DFT results

CaCuSb (P63/mmc) by r²SCAN → unit cell volume (6 atoms) 140.7 Å³
C7H11NO4 (P21) by r²SCAN+rVV10 → unit cell volume 355.1 Å³, number of atoms in the cell 46
Ca3NiCu2 (Pnma) by r²SCAN → unit-cell volume 561.1 Å³, number of atoms in the cell 24
ScAl2BN4 (Pm) by PET-MAD-S 1.6 (machine-learned potential) → cell volume 79.84 Å³, number of atoms in the cell 8
MoRu (P-3m1) by GGA-PBEsol → volume of the unit cell 115.5 Å³, number of atoms in the cell 8, volume per atom 14.43 Å³
Ba3SrN2FBr (Pm) by GGA-PBEsol → cell volume V (Z = 2) 385.0 Å³
BaTiMnAs2O (Pmmm) by HSE (remark: doubtful) → cell volume 119.2 Å³, number of atoms in the cell 6, volume per atom 19.87 Å³
Li2RhIn (F-43m) by GGA-PBEsol → unit cell volume 241.5 Å³, number of formula units Z 4